Simulation summary

Q: What does r²SCAN give for Pt4Si (P4/nmm)?
A: The modulus of elasticity in shear is 72.2 GPa, the modulus of elasticity in tension is 197 GPa, the Poisson coefficient is 0.36, the calculated density is 17.5 g/cm^3, the bulk modulus (K) is 242 GPa and the universal anisotropy is 0.66.

Q: What does r²SCAN give for Nb4Ti2Sr2Ba2O13 (Fmm2)?
A: The mean atomic volume is 14 Å3/atom.

Task: estimate the r²SCAN result for the (10-11) surface plane of BaLi4 (P63/mmc) (top layer Li, then Li and 2 Li and, on the other side, top layer Li, then 2 Li).
Answer: surface energy averaged over both terminations 0.41 J m-2 and half the trace of the mean surface stress tensor (tensile positive) 0.2 N/m

Q: What does r²SCAN give for ThCr2Si2-type Co2SrSi2?
A: The a-axis resistivity at 300 K is 18 μΩ·cm and the c-axis resistivity at 300 K is 12 μΩ·cm.

Task: estimate the r²SCAN+rVV10 result for the YRh2(111)/Zr3AlN(010) interface.
Answer: work of separation per unit area 4.07 J m-2, shortest interatomic distance across the interface 2.32 angstrom and contact potential difference (CPD) -0.52 eV

Q: What does r²SCAN give for In3Ni2La4 (P2/m)?
A: The average Bader charge of La is 1.22 e, the average Bader charge of Ni is -1.02 e and the average Bader charge of In is -0.95 e.

Q: What does r²SCAN give for a neutral Co-site vacancy (VCo) in Ga2Co3La (P6/mmm) (Co-rich growth conditions, 6l position at fractional coordinates 0.18, 0.36, 0)?
A: The unrelaxed formation energy E_f is 0.46 eV and the change in total magnetic moment is 0.2 Bohr magnetons.

Task: estimate the r²SCAN result for MgAuO2 (P-1).
Answer: E(VB) − E(VB−1) 0.77 eV

Task: estimate the HSE result for substitutional F on the O site (FO) in low carnegieite (AlNaSiO4) (on the 4a site, fractional coordinates -0.01, 0.62, 0.71).
Answer: (-1/+1) defect level above the top of the valence band 5.12 eV and (-1/+1) defect level below the bottom of the conduction band 1.41 eV

Q: What does r²SCAN give for ZrTi4Rh5 (P4/mmm)?
A: The real relative permittivity (n² − k²) at 633 nm is 0.93 and the imaginary part of the dielectric constant at a wavelength of 633 nm is 16.

Q: What does SevenNet-0 (machine-learned potential) give for Be5S4Te (I-4m2)?
A: The min. optical phonon freq. at Γ (imag. as negative) is 83.11 1/cm.

Task: estimate the r²SCAN result for Sc6TeSe2S3 (C2/m).
Answer: N(EF) with SOC 0.47 per eV per atom

Task: estimate the r²SCAN result for Zr6Zn2In (Immm).
Answer: density of states at the Fermi energy 0.86 per eV per atom

Q: What does r²SCAN give for the (101) surface plane of Cu3Ni5Mn2Gd2 (Cmcm)?
A: The surface energy per unit area is 1.8 J m-2.

Q: What does r²SCAN give for Al2Ta3Si4 (C2)?
A: The net magnetization is 0.0 μB per atom.

Task: estimate the r²SCAN result for AuRh2Mg3 (P4/mmm).
Answer: ħω_p (intraband, unscreened) 5.32 eV, minimum unscreened plasma energy over polarizations 5.14 eV, lowest plasmon energy 14.72 eV, −ε1/ε2 at 633 nm 0.67, solar absorptance αs (opaque) 32 % and VLT (10 nm film) 28 %

Task: estimate the r²SCAN result for AuAgMn (I4mm).
Answer: stiffness coefficient c11 121 GPa, stiffness coefficient c12 116 GPa, stiffness coefficient c13 96.9 GPa, stiffness coefficient c33 159 GPa, stiffness coefficient c44 58.7 GPa and stiffness coefficient c66 84.4 GPa

Q: What does GGA-PBEsol give for ScLu3O6 (R-3)?
A: The formation energy is -3.6 eV atom⁻¹.

Task: estimate the r²SCAN result for InScCa2O (P4/mmm).
Answer: solar absorptance αs (opaque) 53 %, VLT (10 nm film) 30 %, width of the hyperbolic frequency range 0.00 eV and interband ε2 averaged over 800–2500 nm 19

Q: What does r²SCAN with HSE06 band edges give for interstitial Se (Se_i) in Sc2Se3 (Fddd) (defect formation energy minimized over growth conditions) (remark: further charges may be stable)?
A: The formation energy (charge 0, Fermi level at VBM) is 1.57 eV.

Task: estimate the r²SCAN result for Sn4AgNi3La2 (P-4m2).
Answer: mean atomic volume 21 Å3/atom

Q: What does r²SCAN+rVV10 give for the Au(110)/Al2TiO5(010) interface?
A: The shortest interatomic distance across the interface is 2.25 angstrom and the interface dipole potential step ΔV is -0.00752 eV.

Q: What does r²SCAN+U give for ZnCoFe4O8 (F-43m)?
A: The mean atomic volume is 11 Å3/atom.

Task: estimate the r²SCAN result for Ca2TiRh5B2 (P4/mbm).
Answer: lightness (L*) 75, a* (CIELAB colour) -1, CIELAB yellow-blue coordinate b* -1 and colour coordinate C* (CIELAB) 2